Calculations on a neutral Si vacancy (site 2 of 4) in ZrTiSi4 (Amm2) (30-atom cell) with revPBE yield an average DOS within approximately ±0.4 eV of the Fermi level of 0.295 states/eV per atom.

Calculations on BH3 (Pm-3m) with PBEsol+SOC yield an average DOS within approximately ±0.4 eV of the Fermi level of 0.083 states/eV per atom.

With GFN1-xTB (tight binding), we obtain for the neutral platinum vacancy (V_Pt) in 1T-PtSe2 (27-atom simulation cell, +1.5% equibiaxial strain parallel to (0001)) (remark: doubtful: the average over energy may be far from the value at the Fermi level itself, and can even change the other way) an average DOS within approximately ±0.4 eV of the Fermi level of 0.131 states/eV per atom.

Calculations on Ga4Ca (Fmmm) with PBE yield an average DOS within approximately ±0.4 eV of the Fermi level of 0.254 states/eV per atom.